Pt2AgZn (R-3m) was studied in DFT-r2SCAN, where its shortest Pt–Zn distance equals 2.60 angstrom and its d_NN(Ag–Ag) equals 2.82 angstrom. triclinic SbAs9Cl26 (P1) (gap: HSE06, wavelength: 589, thickness: 500) was studied in r²SCAN with independent particles and HSE06's gap, at 589 nm, where its index of refraction at λ = 589 nm (if hν is below the direct bandgap) equals 2.18 and its refractive-index anisotropy Δn at 589 nm (when below the direct energy gap) equals 0.619. Within r²SCAN+U, monoclinic LiFe2P3O10 (P21/m) is found to have an electron DOS effective mass of 13 m0, a N_c at 300 K of 1.1e+21 cm^-3, an energy separation to the next conduction band of the same spin of 0.06 eV, a hole DOS mass m_dh of 18 m0, an effective density of states in the valence band at 300 K of 2e+21 cm^-3 and an energy separation to the next valence band of the same spin of 0.14 eV. Experiment gives unstrained Fe3Ge (cubic L1_2 (ε1), Pm-3m) a saturation moment per atom of 1.65 μB (0 K). L12 Fe3Ge (under uniaxial strain of +2% in the [001] direction) was studied in PBEsol+SOC, where its magnetization M equals 1.56 Bohr magnetons per atom. Within r²SCAN+rVV10, chalcopyrite cadmium germanium diarsenide is found to have a mean Cd Bader volume of 22.9 Å3, a mean Ge Bader volume of 19.4 Å3 and a mean As Bader volume of 28.7 Å3. Within DFT-r2SCAN, orthorhombic SrCuPuS3 (Cmcm) is found to have an E_above_hull of 0.0 meV/atom, an E_coh of 4.79 eV per atom, a crystal density of 6.01 g/cc and a formation energy E_f calculated with spin–orbit coupling (SOC) of -1.810 eV per atom. cubic Mg6TiO8 (Fm-3m) was studied in the study of doping limits (r²SCAN, against HSE06's band edges), where its n-type dopability limit below the conduction-band minimum (CBM) equals 0.40 eV and its E_pin(p-type) − E_VBM equals 2.41 eV. downeyite (selenium(IV) oxide) (T = 300 K) was studied in r²SCAN+rVV10, where its force from third-order IFCs as % of that from second-order IFCs at classical thermal displacements equals 14, its four-phonon share of heat-carrying phonon scattering in per cent equals 15 and its Wigner coherence term as a percentage of total κ_L equals 12. Within r²SCAN+D4, triclinic C16H11IO (P1) (remark: doubtful) is found to have an average electron effective mass of 5.13 m0. Within r²SCAN+rVV10, Na3Pa2NpSe6 (C2/m) is found to have a volume per atom of 25.8 Å³/atom. Within DFT-r2SCAN, orthorhombic osmium disilicide (Cmce) is found to have an elastic constant C44 of 125 GPa, an elastic constant C55 of 144 GPa and an elastic constant C66 of 152 GPa. Within r²SCAN+rVV10, a (001)-oriented surface of tetragonal MgHgCd2Se4 (I-42m) (terminated by half a layer of Cd over 2 Se) is found to have a surface formation energy of 0.59 J m⁻². tetragonal Ba3LaLu2ScO9 (I4mm) was studied in DFT-HSE06, where its calculated electronic band gap equals 3.73 eV. As measured, As2O3 (P21/c) has a band gap of 4.0 eV (monoclinic). claudetite (diarsenic trioxide) (r2SCAN+rVV10 optimized structure) was studied in G0W0 and the Bethe-Salpeter equation, for the lowest exciton, which may be dark or indirect (remark: estimated for the indirect exciton, with the direct one at 5.48 eV), where its calculated optical energy gap equals 5.32 eV. A Zn(Ga) center (next to 3 As and 1 P) in orthorhombic Ga3Al3PAs5 (Pmm2) (1 in every 6 substituted) was studied in DFT-PBEsol, where its substitutional energy equals 0.86 eV. rhombohedral Ba2CuGe (R3m) was studied in r²SCAN+rVV10, where its overall nucleus-to-nucleus thickness of the 2D sheet equals 4.12 angstrom, its layer strain upon isolation from the bulk equals 0.3 %, its layer-to-layer distance in the crystal equals 8.74 angstrom and its shortest distance between atoms in adjacent layers equals 5.24 angstrom.